Computed values

## triclinic Li₅Ni₂F₁₂ (P1)
r2SCAN+U results
remark: the magnetic order is undecided
net magnetic moment: 1.00 μB/formula unit

## cubic Ag₃AsO₄ (P4̄3n)
HSE06 hybrid DFT results
net magnetic moment: 0.00 μB/formula unit

## monoclinic In(TeO₃)F (P2₁/c)
r2SCAN+rVV10 results
net magnetic moment: 0.00 μB/formula unit

## rhombohedral Cr₃N₂ (R3̄m)
r2SCAN meta-GGA results
remark: another spin order may be lower
net magnetic moment: 6.57 μB/formula unit

## VNi6Al (P4/mmm)
r2SCAN meta-GGA results
net magnetic moment: 0.00 μB/formula unit

## monoclinic Au₁₀NiPb₃O₁₂ (C2)
PBE+U results
remark: another spin order may be lower
net magnetic moment: 1.98 μB/formula unit

## trigonal Cs₄Au₆S₅ (P31m)
DFT (PBE) results
net magnetic moment: 0.00 μB/formula unit

## FeNi5 (P4/mmm)
HSEsol results
remark: another spin order may be lower
net magnetic moment: 6.83 μB/formula unit

## tetragonal NiThS (P4/nmm)
r2SCAN meta-GGA results
net magnetic moment: 0.00 μB/formula unit

## triclinic Co₈ScO₄(PO₄)₃F₄ (P1)
r2SCAN+U results
net magnetic moment: 0.00 μB/formula unit

## tetragonal Nd₂MgSb₄ (P4̄m2)
r2SCAN+rVV10 results
remark: 4f moments left out
net magnetic moment: 0.00 μB/formula unit

## cubic CrAsSe (P2₁3)
DFT (PBE) results
net magnetic moment: 3.0 μB/formula unit

## orthorhombic Ni₂Se (Cmcm)
r2SCAN+rVV10 results
net magnetic moment: 0.00 μB/formula unit

## orthorhombic Ac₃GeS₂ (Immm)
r2SCAN meta-GGA results
net magnetic moment: 0.00 μB/formula unit

## tetragonal ZrFe₄Co₈ (I4/mmm)
r2SCAN meta-GGA results
net magnetic moment: 23.95 μB/formula unit

## Mn21B6Sn2 (Fm-3m)
DFT (PBE) results
remark: another spin order may be lower
net magnetic moment: 21.84 μB/formula unit

## orthorhombic CoRuO₂(BO₃) (P2₁2₁2₁)
r2SCAN+U results
net magnetic moment: 0.00 μB/formula unit

## trigonal MgAl₂S₄ (P3̄m1)
r2SCAN+rVV10 results
net magnetic moment: 0.00 μB/formula unit

## monoclinic FeAs₂O₇ (C2)
r2SCAN+U results
net magnetic moment: 4.0 μB/formula unit

## orthorhombic ReOCl₂ (Immm)
r2SCAN+rVV10 results
net magnetic moment: 0.00 μB/formula unit

## trigonal LaRh₂O₆ (P3̄1m)
r2SCAN meta-GGA results
net magnetic moment: 0.00 μB/formula unit

## monoclinic Rb₂Zn₂O₃ (C2/m)
vdW-DF3-opt2 results
net magnetic moment: 0.00 μB/formula unit

## cubic BaSr₃Mn₄O₁₂ (Im3̄m)
r2SCAN+U results
net magnetic moment: 0.00 μB/formula unit

## rhombohedral LiPt₂CuO₆ (R32)
DFT (PBE) results
remark: doubtful; another spin order may be lower
net magnetic moment: 1.49 μB/formula unit